Calculated properties

Formula; Symmetry; System; Functional; Remark; Result
HfAsP; P4/nmm; (100) surface, 14.3 Å film; HSE06 hybrid DFT; doubtful: it includes the strain energy of another functional's geometry; specific surface energy 1.46 J m⁻²
YMnInS3; Cmcm; -; r2SCAN with spin–orbit coupling; -; "magnetocrystalline anisotropy coefficient 0.056 MJ/m³; E_MAE 0.052 meV per magnetic atom"